DFT results

DFT (r2SCAN) predicts that Nd2 S5 Sn1 [No. 55] has a Nd-projected mean phonon frequency of 109 cm^-1, a Sn-projected mean phonon frequency of 132 cm^-1 and a S-projected mean phonon frequency of 231 cm^-1. DFT (r2SCAN) gives strontium mononitride [No. 12] an average phonon wavenumber of 258 cm^-1, a first-moment Debye temperature of 496 K, a largest frequency gap in the phonon band structure of 992 cm^-1, a zero-point energy of 48.1 meV/atom and a constant-volume specific heat capacity at 298 K of 0.428 J g⁻¹ K⁻¹. DFT (r2SCAN) gives CuSeO4·H2O [P-1] a Cu-projected mean phonon frequency of 195 cm^-1, a H-projected mean phonon frequency of 1687 cm^-1, a Se-projected mean phonon frequency of 332 cm^-1 and an O-projected mean phonon frequency of 447 cm^-1. DFT (r2SCAN) gives Cu1 La3 O6 [No. 10] a La-projected mean phonon frequency of 140 cm^-1, a Cu-projected mean phonon frequency of 272 cm^-1 and an O-projected mean phonon frequency of 374 cm^-1. DFT (r2SCAN) predicts that Al1 Cr1 Ga2 S6 [No. 15] has a Ga-projected mean phonon frequency of 182 cm^-1, an Al-projected mean phonon frequency of 272 cm^-1, a Cr-projected mean phonon frequency of 232 cm^-1 and a S-projected mean phonon frequency of 266 cm^-1. DFT (r2SCAN) predicts that Al1 Co1 Ru1 Ti1 [No. 216] has a Ti-projected mean phonon frequency of 268 cm^-1, a Co-projected mean phonon frequency of 220 cm^-1, a Ru-projected mean phonon frequency of 204 cm^-1 and an Al-projected mean phonon frequency of 326 cm^-1. DFT (r2SCAN) predicts that Bi1 Ca1 Cu1 S3 [No. 11] has a Ca-projected mean phonon frequency of 147 cm^-1, a Bi-projected mean phonon frequency of 76 cm^-1, a Cu-projected mean phonon frequency of 101 cm^-1 and a S-projected mean phonon frequency of 204 cm^-1. DFT (r2SCAN) predicts that Ge1 O8 Sr1 V2 [No. 15] has a Sr-projected mean phonon frequency of 119 cm^-1, a Ge-projected mean phonon frequency of 268 cm^-1, a V-projected mean phonon frequency of 426 cm^-1 and an O-projected mean phonon frequency of 456 cm^-1.